Calculated properties

Task: estimate the r2SCAN with independent particles and HSE06's gap, where absorption reaches 1 per μm result for Cs2SnF6 (P-3m1).
Answer: photon energy at α = 1 × 10⁴ cm⁻¹ 8.21 eV

Task: estimate the r2SCAN+rVV10 with independent particles and G0W0's gap, where absorption reaches 1 per μm result for NaReP2 (P63/mmc) (remark: by direct transitions alone, 0.05 eV above the indirect gap).
Answer: photon energy at α = 1 × 10⁴ cm⁻¹ 1.43 eV

Task: estimate the an independent-particle absorption spectrum (r2SCAN+rVV10, shifted to HSE06's gap) result for cubic K3SBr (#221).
Answer: photon energy at α = 1 × 10⁴ cm⁻¹ 2.69 eV, high-frequency dielectric constant ε∞ in the independent-particle approximation 2.62, difference in optical absorption threshold between polarizations 0.00 eV and theoretical energy of the absorption threshold above the fundamental gap 0.03 eV

Q: What does r2SCAN with independent particles and HSE06's gap, where absorption reaches 1 per μm give for cubic Cu6TaVS8 (#216) (gap: HSE06, wavelength: 589, thickness: 500) (remark: by direct transitions alone, 0.29 eV above the indirect gap)?
A: The photon energy at α = 1 × 10⁴ cm⁻¹ is 2.51 eV.

Q: What does r2SCAN+rVV10 with independent particles and HSE06's gap, where absorption reaches 1 per μm give for Na2AuSb (Cmcm) (remark: by direct transitions alone, 0.37 eV above the indirect gap)?
A: The photon energy at α = 1 × 10⁴ cm⁻¹ is 1.03 eV.

Q: What does r2SCAN with independent particles and G0W0's gap, where absorption reaches 1 per μm give for tetragonal K4SeS (#123) (gap: G0W0, wavelength: 589, thickness: 500)?
A: The photon energy at α = 1 × 10⁴ cm⁻¹ is 4.35 eV.

Task: estimate the r2SCAN with independent particles and HSE06's gap, where absorption reaches 1 per μm result for orthorhombic CsCuO2 (#63) (remark: by direct transitions alone, 0.41 eV above the indirect gap).
Answer: photon energy at α = 1 × 10⁴ cm⁻¹ 3.43 eV

Q: What does r2SCAN with independent particles and HSE06's gap, where absorption reaches 1 per μm give for monoclinic Ba3CaMoO7 (#10) (remark: 0.37 eV above the gap)?
A: The photon energy at α = 1 × 10⁴ cm⁻¹ is 3.33 eV.

Q: What does an independent-particle absorption spectrum (r2SCAN+rVV10, shifted to HSE06's gap) give for tetragonal Na3BN2 (#136) (remark: by direct transitions alone, 0.68 eV above the indirect gap)?
A: The photon energy at α = 1 × 10⁴ cm⁻¹ is 3.36 eV.

Task: estimate the r2SCAN+rVV10 with independent particles and HSE06's gap, where absorption reaches 1 per μm result for tetragonal KMgSb (#129).
Answer: photon energy at α = 1 × 10⁴ cm⁻¹ 2.15 eV

Q: What does r2SCAN+rVV10 with independent particles and HSE06's gap, where absorption reaches 1 per μm give for PdAu2Cl4 (I4/m) (remark: by direct transitions alone, 0.41 eV above the indirect gap)?
A: The photon energy at α = 1 × 10⁴ cm⁻¹ is 1.54 eV.

Q: What does r2SCAN with independent particles and HSE06's gap, where absorption reaches 1 per μm give for tetragonal copper(I) azide (CuN3) (#141)?
A: The photon energy at α = 1 × 10⁴ cm⁻¹ is 2.41 eV.

Q: What does r2SCAN+rVV10 with independent particles and HSE06's gap, where absorption reaches 1 per μm give for orthorhombic Rb2Ni3S4 (#69) (remark: by direct transitions alone, 0.39 eV above the indirect gap)?
A: The photon energy at α = 1 × 10⁴ cm⁻¹ is 2.64 eV.